Computed values

r2SCAN meta-GGA predicts that CuCdAlTe<sub>3</sub> (Cm) has a volume of the unit cell (12 atoms) of 357.7 Å³ and a volume per atom of 29.81 Å³.
MACE-MPA-0 (machine-learned potential) predicts that Ca2TiSnO6 (P4/mmm) has a volume of the conventional unit cell (Z = 1) of 125.8 Å³.
r²SCAN+D3(BJ) gives LaInO3 (P63/mmc) a unit-cell volume (Z = 2) of 155.8 Å³ and a volume per atom of 15.58 Å³.
DFT (PBE) gives Ni3Cu3Sn2 (R-3m) a unit cell volume (hexagonal axes, 24 atoms) of 330.9 Å³ and a volume per atom of 13.79 Å³.
r2SCAN meta-GGA gives Ti<sub>2</sub>Be<sub>3</sub>Si (R-3m) a unit cell volume (hexagonal axes) of 207.4 Å³ and a number of atoms in the cell of 18.
GAM predicts that MgLa<sub>2</sub>ZrO<sub>6</sub> (R-3) has a unit cell volume (hexagonal axes, 30 atoms) of 410.2 Å³.
r2SCAN meta-GGA gives CaBe2AsP (P3m1) a volume of the conventional unit cell of 84.10 Å³ and a number of formula units Z of 1.
r2SCAN meta-GGA gives Er<sub>6</sub>Co<sub>2</sub>Ga (Immm) a unit cell volume of 837.7 Å³, a number of formula units Z of 4 and a volume per atom of 23.27 Å³.
r2SCAN meta-GGA gives Sc<sub>2</sub>B (P4<sub>2</sub>/mnm) a unit cell volume (Z = 2) of 117.4 Å³.
r2SCAN meta-GGA predicts that Zr<sub>2</sub>Ni<sub>2</sub>Cu (Immm) has a unit cell volume (10 atoms) of 154.3 Å³.
r²SCAN+U gives Ra<sub>2</sub>NbMoO<sub>6</sub> (Fm-3m) a cell volume (Z = 4) of 576.4 Å³.
revPBE gives InGaPAs (R3m) a unit cell volume (hexagonal axes) of 308.3 Å³ and a number of formula units Z of 3.
r2SCAN meta-GGA predicts that MgAg2SnTe4 (I-4) has a unit-cell volume (16 atoms) of 538.2 Å³.
r²SCAN+rVV10 gives AuCu3-type ThSn<sub>3</sub> (Pm-3m) a volume of the conventional unit cell of 105.2 Å³, a number of formula units Z of 1 and a volume per atom of 26.30 Å³.
DFT (PBEsol) predicts that Ba2CdAs2 (Cmc21) has a volume of the unit cell (20 atoms) of 628.6 Å³.
HSEsol gives zinc antimonate (P4<sub>2</sub>/mnm) a unit-cell volume of 198.5 Å³ and a number of atoms in the cell of 18.